crystal, space group, case, experimental value, method, remark, result
NbTiMg₂O₅N, P1, -, -, DFT-r2SCAN, -, density 4.39 g/cm³; energy above competing phases 80 meV/atom; cohesive energy 6.09 eV/atom
KBa₂Be₂BC₆O₁₈, C2, -, -, DFT-HSE06, -, density 3.03 g/cm³; energy above competing phases 24 meV/atom
HfMnCu₂S₄, Pc, -, -, r2SCAN+rVV10, -, density 5.63 g/cm³; cohesive energy 4.87 eV/atom
Ni₄Fe₅, I4/mmm, -, -, DFT-r2SCAN, -, density 8.43 g/cm³; energy above competing phases 9 meV/atom; cohesive energy 4.75 eV/atom; states at Fermi level 0.64 per eV per atom
ZnAu₃ (R2), -, -, -, DFT-r2SCAN, -, density 16.39 g/cm³; energy above competing phases -19 meV/atom; cohesive energy 3.08 eV/atom; states at Fermi level 0.19 per eV per atom
ZnAgYF₆, P3, -, -, DFT-r2SCAN, -, density 5.82 g/cm³; cohesive energy 4.55 eV/atom
GaSiSbSe, R3m, -, -, r2SCAN+rVV10, -, density 4.66 g/cm³; energy above competing phases 88 meV/atom; cohesive energy 3.59 eV/atom
non-crystalline (Ta₂O₅)₀.₅₃₃(Bi₂O₃)₀.₁₀₇(SiO₂)₀.₁₄₈(TeO₂)₀.₂₁₃, -, -, -, r2SCAN+rVV10, a learned potential made the glass, density 6.937 g/cm³; Young's modulus 74.382 GPa; mean coordination of the cations 5.238; mean bond length 1.977 Å; formation energy -2.636 eV/atom
Be₂OCN₂, P4̄m2, -, -, r2SCAN+rVV10, -, density 2.47 g/cm³; cohesive energy 6.00 eV/atom
Ga₄Fe₂Li, I4/mmm, -, -, DFT-r2SCAN, -, density 6.60 g/cm³; energy above competing phases 67 meV/atom; cohesive energy 3.31 eV/atom; states at Fermi level 0.30 per eV per atom
Al₂BaO₄, C2, -, Al2BaO4 (P63): density 3.99 g/cm³, DFT-PBEsol, -, density 4.104 g/cm³; mean distance to the nearest neighbour 1.905 Å; lattice constant a 8.979 Å; lattice constant b 5.184 Å; lattice constant c 8.875 Å; β of the conventional cell 90.21 °
InCo₄O₈, F4̄3m, -, -, DFT-r2SCAN, -, density 5.88 g/cm³; energy above competing phases 69 meV/atom; cohesive energy 4.70 eV/atom; states at Fermi level 0.45 per eV per atom
RhAlSe₃, R3m, -, -, r2SCAN+rVV10, -, density 5.56 g/cm³; energy above competing phases 49 meV/atom; cohesive energy 4.25 eV/atom
Sn₈PtPd₄₀Y₇, I4/mmm, spin-paired calculation, -, DFT-r2SCAN, -, density 10.02 g/cm³; cohesive energy 4.66 eV/atom; states at Fermi level 0.224 per eV per atom
Al₂FeSr, Cmcm, -, -, DFT-r2SCAN, not the ground state, density 3.733 g/cm³; mean distance to the nearest neighbour 2.682 Å; lattice constant a 4.133 Å; lattice constant b 11.57 Å; lattice constant c 7.349 Å; mean distance from the Fe site to its 6 nearest neighbours 2.545 Å
non-crystalline In₁₄Te₈₆ (at.%), -, -, -, r2SCAN+rVV10, a learned potential made the glass, density 5.795 g/cm³; Young's modulus 20.149 GPa; mean coordination 2.687; mean bond length 2.866 Å; formation energy -0.029 eV/atom
Cu₈Co, I4/mmm, -, -, DFT-PBEsol, -, density 9.346 g/cm³; mean distance to the nearest neighbour 2.495 Å; lattice constant a 7.524 Å; lattice constant c 3.561 Å; mean distance from the Cu site to its 12 nearest neighbours 2.512 Å
Mn₃Ni₂O₈, C2/m, -, -, r2SCAN+U, -, density 5.26 g/cm³; energy above competing phases 29 meV/atom
MgNi(BO3)2, R-3, -, -, r2SCAN+U, -, density 3.91 g/cm³; energy above competing phases 98 meV/atom
K2HgSnSe4, I-42m, -, K2HgSnSe4 (tetragonal): density 5.256 g/cm³ (calculated from X-ray cell), DFT-r2SCAN, -, density 5.10 g/cm³; energy above competing phases -12 meV/atom; cohesive energy 2.81 eV/atom
SnCa₂PF₃, P3̄m1, -, -, DFT-r2SCAN, -, density 3.65 g/cm³; energy above competing phases 60 meV/atom; cohesive energy 4.80 eV/atom
Tl₃Y₂LaSe₆, C2/m, -, -, DFT-r2SCAN, -, density 6.426 g/cm³; mean distance to the nearest neighbour 2.997 Å; lattice constant a 7.369 Å; lattice constant b 12.75 Å; lattice constant c 8.100 Å; β of the conventional cell 107.6 °
non-crystalline Si₀.₉₄Ca₀.₀₆O₀.₂₈N₁.₁₁, -, -, -, r2SCAN+rVV10, a learned potential made the glass, density 2.969 g/cm³; Young's modulus 214.727 GPa; mean coordination of the cations 4.167; mean bond length 1.795 Å; formation energy -1.428 eV/atom
TlAgS, Pnma, -, -, DFT-r2SCAN, -, density 7.84 g/cm³; energy above competing phases 12 meV/atom; cohesive energy 2.92 eV/atom
Rh2SbTe6, P21, -, -, r2SCAN+rVV10, -, density 7.83 g/cm³; energy above competing phases 43 meV/atom; cohesive energy 3.60 eV/atom
a-Ti₅₁Hf₂₆Nb₁₈Al₅ (at.%), -, -, -, DFT-r2SCAN, a learned potential made the glass; some cells are partly ordered, density 7.87 g/cm³
ScYSrTe₄, P2/m, -, -, DFT-r2SCAN, -, density 4.97 g/cm³; energy above competing phases 28 meV/atom; cohesive energy 4.39 eV/atom
Ti₃P₂Se, P6₃/mmc, -, -, DFT-r2SCAN, -, density 4.80 g/cm³; cohesive energy 5.16 eV/atom; states at Fermi level 0.561 per eV per atom
SnCd₃Se₂Te₂, Fmm2, -, -, DFT-r2SCAN, -, density 6.683 g/cm³; mean distance to the nearest neighbour 2.845 Å; lattice constant a 8.462 Å; lattice constant b 11.84 Å; lattice constant c 8.620 Å; mean distance from the Cd site to its 6 nearest neighbours 2.998 Å
MoReS₄, Amm2, -, -, r2SCAN+D3(BJ), -, density 6.318 g/cm³; mean distance to the nearest neighbour 2.380 Å; lattice constant a 3.149 Å; lattice constant b 12.45 Å; lattice constant c 5.505 Å; mean distance from the Re site to its 6 nearest neighbours 2.386 Å
V₂Si₃As, P4/nmm, -, -, DFT-r2SCAN, -, density 5.49 g/cm³; energy above competing phases 112 meV/atom; cohesive energy 4.72 eV/atom; states at Fermi level 0.32 per eV per atom
non-crystalline Si₀.₇₅Al₀.₂₅O₀.₇₃N₀.₇₆, -, -, -, r2SCAN+rVV10, a learned potential made the glass, density 2.87 g/cm³